Simulation summary

Crystal & Symmetry & Functional & Result \\
\hline
monoclinic Bi$_2$La$_6$Sb$_3$Te & C2/m, #12 & r2SCAN+rVV10 & states at Fermi level with spin-orbit coupling 0.24 per eV per atom \\
orthorhombic In$_6$Zr$_5$Hf & Immm, #71 & r²SCAN & states at Fermi level with spin-orbit coupling 0.60 per eV per atom \\
Ag5SbS6 & C2/m & r²SCAN & states at Fermi level with spin-orbit coupling 0.44 per eV per atom \\
orthorhombic AuPd$_4$W & Pmmm, #47 & r²SCAN & states at Fermi level with spin-orbit coupling 0.54 per eV per atom \\
orthorhombic AuZr$_2$N & Cmcm, #63 & r²SCAN & states at Fermi level with spin-orbit coupling 0.25 per eV per atom \\
BaRh2SnAs & I4mm & r²SCAN & states at Fermi level with spin-orbit coupling 0.44 per eV per atom \\
monoclinic Au$_6$Ag$_2$Pt & C2/m, #12 & r²SCAN & states at Fermi level with spin-orbit coupling 0.31 per eV per atom \\
monoclinic Cu$_3$Pt$_4$Mg$_2$ & C2/m, #12 & r²SCAN & states at Fermi level with spin-orbit coupling 0.32 per eV per atom; cohesive energy with spin-orbit coupling 4.40 eV/atom \\
YMgAuZn & F-43m & r²SCAN & states at Fermi level with spin-orbit coupling 0.50 per eV per atom \\
beta-AuSe & - & r²SCAN & states at Fermi level with spin-orbit coupling 0.12 per eV per atom \\
monoclinic ordered Y$_3$AsTe$_{1.5}$Se$_{0.5}$ & C2/m, #12 & r2SCAN+rVV10 & states at Fermi level with spin-orbit coupling 0.35 per eV per atom \\
cubic InAuPtRh & F-43m, #216 & r²SCAN & states at Fermi level with spin-orbit coupling 0.21 per eV per atom \\
orthorhombic WNb$_2$ & Fmmm, #69 & r²SCAN & states at Fermi level with spin-orbit coupling 0.95 per eV per atom; cohesive energy with spin-orbit coupling 6.78 eV/atom \\
tetragonal Co$_5$WSc$_2$B$_2$ & P4/mbm, #127 & r²SCAN & states at Fermi level with spin-orbit coupling 0.35 per eV per atom; cohesive energy with spin-orbit coupling 5.46 eV/atom \\
hexagonal Mn$_3$VTa$_2$ & P6$_3$/mmc, #194 & r²SCAN & states at Fermi level with spin-orbit coupling 0.87 per eV per atom; cohesive energy with spin-orbit coupling 5.04 eV/atom \\
Np3Si2 & P4/mbm & r²SCAN & states at Fermi level with spin-orbit coupling 0.94 per eV per atom \\
monoclinic ordered KHg$_{0.5}$Zn$_{1.5}$F$_6$ & C2/m, #12 & r²SCAN & states at Fermi level with spin-orbit coupling 0.24 per eV per atom \\
Ni12IrZn3 & P4/mmm & r²SCAN & states at Fermi level with spin-orbit coupling 0.77 per eV per atom; cohesive energy with spin-orbit coupling 4.18 eV/atom \\
tetragonal RhCo$_2$Ta$_2$ & P4/mbm, #127 & r²SCAN & states at Fermi level with spin-orbit coupling 0.73 per eV per atom; cohesive energy with spin-orbit coupling 6.16 eV/atom \\
rhombohedral Ga$_4$Ir$_2$CoCa & R-3m, #166 & r²SCAN & states at Fermi level with spin-orbit coupling 0.34 per eV per atom \\
rhombohedral Au$_2$Ag$_3$Mg & R32, #155 & r²SCAN & states at Fermi level with spin-orbit coupling 0.28 per eV per atom \\
hexagonal Al$_6$HfSc$_2$ & P6/mmm, #191 & r²SCAN & states at Fermi level with spin-orbit coupling 0.30 per eV per atom; cohesive energy with spin-orbit coupling 4.43 eV/atom \\
Tl5Mg3Br12 & P-62m & r2SCAN+rVV10 & states at Fermi level with spin-orbit coupling 0.33 per eV per atom \\
orthorhombic IrNiCr & Imm2, #44 & r²SCAN & states at Fermi level with spin-orbit coupling 0.76 per eV per atom; cohesive energy with spin-orbit coupling 4.91 eV/atom \\
Ca3AuSn3Ge2 & P-62m & r²SCAN & states at Fermi level with spin-orbit coupling 0.38 per eV per atom \\
Pd2Pt5In & Pbam & r²SCAN & states at Fermi level with spin-orbit coupling 1.03 per eV per atom \\
orthorhombic Ga$_3$Pt$_5$ & Cmmm, #65 & r²SCAN & states at Fermi level with spin-orbit coupling 0.34 per eV per atom \\
orthorhombic ordered Ta$_{0.5}$Nb$_{0.5}$Mo$_2$ & Cmmm, #65 & r²SCAN & states at Fermi level with spin-orbit coupling 0.41 per eV per atom \\
monoclinic Bi$_2$Pd$_7$SrP$_2$ & C2/m, #12 & r²SCAN & states at Fermi level with spin-orbit coupling 0.42 per eV per atom \\
monoclinic Pd$_4$Ti$_2$HfAs$_4$ & Pm, #6 & r²SCAN & states at Fermi level with spin-orbit coupling 0.16 per eV per atom \\
MgIrPdIn & F-43m & r²SCAN & states at Fermi level with spin-orbit coupling 0.40 per eV per atom \\
orthorhombic Al$_4$PtSc & Cmcm, #63 & r²SCAN & states at Fermi level with spin-orbit coupling 0.29 per eV per atom; cohesive energy with spin-orbit coupling 4.63 eV/atom \\